Calculated properties

Zr-Co-Zn-In compound ZrCoZnIn in F-43m
functional: r²SCAN
K_0: 113 GPa

Ra₂SiO₄ in P-3m1
functional: r²SCAN
K_0: 61 GPa

Zr-Zn-Ga compound Zr₃Zn₄Ga₂ in C2/m
functional: r²SCAN
K_0: 120 GPa

Rb2LiLuBr6 in Fm-3m
functional: r²SCAN+rVV10
K_0: 23 GPa